Simulation summary

Ti₂Ga (space group P6₃/mmc)
functional: vdW-DF-cx
conventional cell volume: 93.90 Å³
number of atoms in the cell: 6

Ag5F8 (space group C2/m)
functional: r²SCAN
unit cell volume: 400.7 Å³
number of atoms in the cell: 26

TiFe₄In (space group F4̄3m)
functional: MACE-MPA-0 (machine-learned potential)
unit-cell volume (Z = 4): 327.1 Å³

Hf₂WN₃ (space group I4/mmm)
functional: HSE06
unit cell volume (Z = 2): 133.2 Å³

BaPbHf2O6 (space group Amm2)
functional: PBE
unit-cell volume: 293.3 Å³
number of formula units Z: 2
volume per atom: 14.67 Å³

HfSi₂C₃ (space group Imm2)
functional: PBEsol
unit-cell volume (12 atoms): 143.3 Å³

ZrSn₂SiO₈ (space group Cmm2)
functional: MACE-MPA-0 (machine-learned potential)
unit-cell volume (24 atoms): 276.0 Å³

Sn₂SeTe (space group P2₁/m)
functional: r2SCAN+rVV10
volume of the unit cell: 477.8 Å³
number of formula units Z: 4
volume per atom: 29.86 Å³

NiAu (space group C2/m)
functional: EAM (force field)
conventional cell volume: 112.1 Å³
number of formula units Z: 4
volume per atom: 14.01 Å³

LiAlSi (space group F4̄3m)
functional: r²SCAN
conventional cell volume: 207.0 Å³
number of formula units Z: 4

α-iron tetraphosphide (space group P2₁/c)
functional: rVV10
cell volume V: 450.0 Å³
number of formula units Z: 6

NaLiSc₂Te₄ (space group I4̄)
functional: mBEEF
cell volume: 585.3 Å³
number of formula units Z: 2
volume per atom: 36.58 Å³

YScO2(O2) (space group P-1)
functional: r²SCAN
unit cell volume (12 atoms): 140.4 Å³

Ti3FeRh2 (space group P4/mmm)
functional: MS-B86bl
unit cell volume (6 atoms): 84.88 Å³
volume per atom: 14.15 Å³

orthorhombic tin selenide (space group Pnma)
functional: vdW-DF3-opt2
unit cell volume: 216.2 Å³
number of atoms in the cell: 8

Sn₃SiO₈ (space group P3)
functional: rigid-ion Morse (force field)
unit cell volume: 294.9 Å³
number of formula units Z: 1
volume per atom: 24.58 Å³

ordered Ga₀.₂In₀.₈As₀.₂P₀.₈ (space group R3m)
functional: PBEsol
volume of the unit cell (hexagonal axes): 745.9 Å³
number of atoms in the cell: 30
volume per atom: 24.86 Å³

KCaBe₂(BO₃)₂F (space group P3̄1c)
functional: r²SCAN
cell volume: 279.8 Å³
number of formula units Z: 2

BaAg₂P₂ (space group I4/mmm)
functional: r²SCAN
conventional cell volume (10 atoms): 213.8 Å³

VS2 (space group P63mc)
functional: rev-vdW-DF2
unit cell volume (6 atoms): 101.4 Å³

Cs₂HgO₂ (space group I4/mmm)
functional: PBE
unit cell volume (10 atoms): 301.9 Å³

Pb₂SeTe (space group Pmn2₁)
functional: rev-vdW-DF2
cell volume: 257.0 Å³
number of formula units Z: 2

YUB₈ (space group Cmmm)
functional: PBE
unit-cell volume (40 atoms): 399.6 Å³

LiPa₂O₅ (space group C2/c)
functional: r²SCAN
unit cell volume (32 atoms): 381.4 Å³

chlorotrifluoromethane (space group Cmc2₁)
functional: r2SCAN+rVV10
conventional cell volume (20 atoms): 304.2 Å³

YSeCl (space group Pmmn)
functional: r2SCAN+D4
unit-cell volume (Z = 2): 173.6 Å³

PbCu12Zn6Ge5S24 (space group C2)
functional: r2SCANh
volume of the unit cell (Z = 2): 1812 Å³

Si2CGe (space group P63mc)
functional: PET-OMat-S (machine-learned potential)
cell volume (Z = 2): 122.7 Å³

Y2RuNi3 (space group R-3m)
functional: revTPSS
unit cell volume (hexagonal axes, Z = 3): 277.6 Å³

InVC₂ (space group P3m1)
functional: PBE
unit cell volume (8 atoms): 112.3 Å³

CaBi₂S₃O (space group Cm)
functional: LDA
unit cell volume: 333.9 Å³
number of atoms in the cell: 14

(As₂)(S₆)₂(As₄O₆)₂ (space group R3̄m)
functional: HSE06+D3
cell volume (hexagonal axes): 2565 Å³
number of atoms in the cell: 102